{"compound": "layered perovskite K2MnF4(001) surface", "system": "outermost layer F, subsurface K, from the bulk band edges", "method": "r2SCAN+U", "surface ionization energy [eV]": 4.16}
{"compound": "Ag2In2Te3S", "space_group": "C2", "system": "(20-1) surface, ending in Te over In, from the bulk band edges", "method": "r2SCAN+rVV10", "surface ionization energy [eV]": 5.30}
{"compound": "ZnInF3(10-11) surface", "space_group": "P63/mmc, no. 194", "method": "DFT-r2SCAN", "surface ionization energy [eV]": 5.64}
{"compound": "ZrICl", "space_group": "C2/m, no. 12", "system": "free-standing 2D crystal, thickness 1 layer", "method": "HISS", "surface ionization energy [eV]": 4.71}
{"compound": "Y3VO5(OH)3(10-1) surface", "space_group": "P21/m, no. 11", "system": "outermost layer Y, subsurface O3H2, from the bulk band edges", "method": "DFT-HSE06", "surface ionization energy [eV]": 4.73}
{"compound": "TeF4(100) surface", "space_group": "P212121, no. 19", "system": "outermost layer F, subsurface F (out of TeF), F, Te (out of TeF), F and F, from the bulk band edges", "method": "r2SCAN+rVV10", "surface ionization energy [eV]": 9.20}
{"compound": "ScSbSe3", "system": "free-standing 2D crystal, strained -0.8% along both in-plane axes", "method": "DFT (LDA)", "remark": "doubtful", "ionization energy [eV]": 6.44}
{"compound": "CrAsO4(100) surface", "space_group": "Imma, no. 74", "system": "outermost layer 2 O (out of 3 O), subsurface 2 O, Cr2As2, 2 O, 3 O and CrAsO2, from the bulk band edges", "method": "r2SCAN+U", "surface ionization energy [eV]": 7.49}
{"compound": "Sr2Ca(BO3)2(20-1) surface", "space_group": "C2/m, no. 12", "system": "outermost layer O, subsurface B, from the bulk band edges", "method": "DFT-HSE06", "surface ionization energy [eV]": 6.24}
{"compound": "RbKAs(0001) surface", "space_group": "R-3m, no. 166", "method": "DFT-r2SCAN", "surface ionization energy [eV]": 1.43}
{"compound": "In2BAs3O12(0001) surface", "space_group": "P63/m, no. 176", "method": "DFT-r2SCAN", "surface ionization energy [eV]": 7.27}
{"compound": "CdBeTe2", "space_group": "I-42d", "system": "(102) surface, ending in Te over Cd2Be2Te2, from the bulk band edges", "method": "r2SCAN+rVV10", "surface ionization energy [eV]": 5.51}